Simulation summary

## trigonal Sc$_{2}$Sr$_{3}$TeO$_{9}$ (space group P$\bar{3}$m1)
r2SCAN results
m* of holes parallel to the (001) plane: 1.2 m0
m*$_{h}$,∥c: 5.6 m0

## orthorhombic AlSr$_{3}$Sb$_{3}$ (space group Cmce)
r2SCAN+rVV10 results
m*$_{h}$,∥c: 0.43 m0
b-axis hole mass m$_{h}$,b: 0.95 m0
effective mass of holes in the a direction: 1.1 m0

## tetragonal Mn$_{2}$BaSb$_{2}$ (space group I4/mmm)
r2SCAN+rVV10 results
m* of holes parallel to the (001) plane: 2.0 m0
m*$_{h}$,∥c: 0.37 m0

## RbK2AmV2O8 (space group P-3m1)
r2SCAN results
m* of holes parallel to the (001) plane: 4.4 m0

## tetragonal ordered Cs$_{0.6}$Na$_{0.4}$I$_{0.6}$Br$_{0.4}$ (space group I4/mmm)
r2SCAN+rVV10 results
m* of holes parallel to the (001) plane: 1.7 m0

## tetragonal OsTl$_{4}$O$_{5}$ (space group I4)
r2SCAN+rVV10 results
m* of holes parallel to the (001) plane: 1.8 m0
m*$_{h}$,∥c: 4.8 m0

## monoclinic AgKCsP (space group P2$_{1}$/m)
r2SCAN+rVV10 results
hole effective mass m$_{h}$* at 5° from [100]: 2.6 m0
b-axis hole mass m$_{h}$,b: 3.1 m0
effective mass of holes at 5° to the ab-plane normal: 10 m0

## monoclinic PaS$_{3}$ (space group P2$_{1}$/m)
r2SCAN+rVV10 results
effective mass of holes at 4° to the ab-plane normal: 1.1 m0
b-axis hole mass m$_{h}$,b: 2.1 m0
hole effective mass m$_{h}$* at 4° from [100]: 4.7 m0